Computed values

According to r2SCAN, CsGaS2-mC16 (space group C2/c) has a cell volume of 505.1 Å³ and a number of formula units Z of 4.

According to EAM (force field), Au4Ag3Al (space group P4/mmm, tetragonal) (remark: doubtful: it relaxed to a cell whose proportions differ from the given one's by over 8%) has a cell volume of 134.2 Å³ and a number of atoms in the cell of 8.

At the rVV10 level, TaVP2 (space group Imm2, orthorhombic) shows a cell volume (8 atoms) of 120.1 Å³.

At the PBEsol level, Mg2TlSbN4 (space group Pmn2_1, orthorhombic) shows a cell volume (16 atoms) of 229.9 Å³ and a volume per atom of 14.37 Å³.